{"formula": "Y₂Ni₃AlGe₄", "sg": "P4̄m2", "xc": "PBEsol", "unit cell volume [Å³]": 160.4, "number of atoms in the cell": 10}
{"formula": "Sc₂HfZrRh₁₂", "sg": "I4/mmm", "xc": "r²SCAN", "cell volume (32 atoms) [Å³]": 479.5}
{"formula": "CoPtSe₄", "sg": "C2/m", "xc": "r2SCAN+rVV10", "unit-cell volume [Å³]": 229.9, "number of formula units Z": 2, "volume per atom [Å³]": 19.16}
{"formula": "Mg₄CuZnGa₂", "sg": "R3̄m", "xc": "r²SCAN", "unit cell volume (hexagonal axes) [Å³]": 413.4, "number of atoms in the cell": 24}
{"formula": "Cs2LiV3F12", "sg": "R-3m", "xc": "PBE+U", "unit-cell volume (hexagonal axes) [Å³]": 891.0, "number of formula units Z": 3}
{"formula": "bismuth pyrotitanate (Bi₂Ti₂O₇)", "sg": "C2/m", "xc": "r²SCAN", "cell volume V (22 atoms) [Å³]": 321.0}
{"formula": "YAlCl₆", "sg": "C2", "xc": "r2SCAN+D3(BJ)", "volume of the unit cell [Å³]": 412.5, "number of atoms in the cell": 16}
{"formula": "Rb2CuCl4", "sg": "Cmce", "xc": "vdW-DF-cx", "cell volume V (28 atoms) [Å³]": 773.6}
{"formula": "marcasite iron disulfide", "xc": "PBE", "cell volume [Å³]": 81.40, "number of atoms in the cell": 6}
{"formula": "ScTiRh", "sg": "P4/nmm", "xc": "r²SCAN", "cell volume [Å³]": 102.7, "number of formula units Z": 2}
{"formula": "LaCu5P3", "sg": "Cmcm", "xc": "r²SCAN", "unit cell volume [Å³]": 537.1, "number of formula units Z": 4, "volume per atom [Å³]": 14.92}
{"formula": "KNaO", "sg": "Cmmm", "xc": "r²SCAN", "cell volume [Å³]": 247.7, "number of atoms in the cell": 12}